{"compound": "RhSnTe4", "space_group": "C2/m, #12", "method": "r2SCAN+rVV10", "layer thickness between outermost atomic planes [Å]": 3.40, "bulk layer spacing d [Å]": 5.98, "shortest interatomic distance between layers [Å]": 3.70}